DFT results

Q: What does r2SCAN+rVV10 give for C18H12CrN3O2 (P-1)?
A: The chromium site moment is 0.87 Bohr magnetons.

Task: estimate the r2SCAN+rVV10 result for NaY2US6 (R3).
Answer: uranium site moment 1.19 Bohr magnetons

Q: What does r2SCAN+rVV10 give for Ba6RhTe2I3 (C2/m)?
A: The rhodium site moment is -0.08 Bohr magnetons.

Task: estimate the r2SCAN+U result for CaCu3Ga2Ru2O12 (C2/m).
Answer: ruthenium site moment 1.41 Bohr magnetons

Q: What does r2SCAN give for Co3FeSe4 (Cm)?
A: The iron site moment is 3.14 Bohr magnetons.

Q: What does r2SCAN give for Yb5Ru2O12 (C2/m)?
A: The ruthenium site moment is -1.31 Bohr magnetons.

Task: estimate the r2SCAN+rVV10 result for BaCaCuAl (R3m).
Answer: barium site moment 0.10 Bohr magnetons

Task: estimate the r2SCAN result for Zr4Fe2Al5 (P2/m).
Answer: iron site moment 2.07 Bohr magnetons